SnZrS₂Se₂ (C2/m, monoclinic); optB88-vdW; cell volume (12 atoms): 299.0 Å³
Hf₃TaAu₈ (Immm, orthorhombic); GGA-PBEsol; volume of the conventional unit cell (Z = 2): 420.7 Å³
TaNb₅N₆ (Cm, monoclinic); SevenNet-0 (machine-learned potential); conventional cell volume: 265.6 Å³; number of atoms in the cell: 24
AgScS₂ (P3m1, trigonal); r²SCAN+rVV10; unit cell volume: 82.37 Å³; number of atoms in the cell: 4
AgAl₃P₂Te₂ (P4̄m2, tetragonal); HSE; conventional cell volume: 201.6 Å³; number of formula units Z: 1; volume per atom: 25.21 Å³
Ga₃As₂Sb (Cmc2₁, orthorhombic); GGA-PBEsol; unit cell volume: 588.5 Å³; number of formula units Z: 4
LaMgPt (P6̄2m, hexagonal); r²SCAN; cell volume (Z = 3): 211.8 Å³; volume per atom: 23.53 Å³
YMnIr (Imma, orthorhombic); r²SCAN; cell volume: 215.4 Å³; number of formula units Z: 4
KFe₂O₄ (C2/m, monoclinic); r²SCAN+U; unit-cell volume: 385.3 Å³; number of formula units Z: 4; volume per atom: 13.76 Å³
In₄BiSb₃ (I4mm, tetragonal); r²SCAN+D3(BJ); unit cell volume: 469.4 Å³; number of formula units Z: 2
La₂TeI₂ (P3̄m1, trigonal); r²SCAN+rVV10; cell volume V (Z = 1): 193.5 Å³; volume per atom: 38.70 Å³
AlGaTa₂O₈ (Cm, monoclinic); MACE-MPA-0 (machine-learned potential); conventional cell volume: 301.2 Å³; number of atoms in the cell: 24
HfSn3O8 (I-42m); r²SCAN; volume of the unit cell (24 atoms): 272.7 Å³; volume per atom: 11.36 Å³
InTe (P6₃/mmc, hexagonal); PBE+D3; volume of the unit cell (8 atoms): 297.6 Å³
Zr2Ag2Mg3Sn (Fmmm); HISS; volume of the conventional unit cell (32 atoms): 655.7 Å³
MnPdO₄ (I4₁md, tetragonal); r²SCAN; conventional cell volume: 236.9 Å³; number of atoms in the cell: 24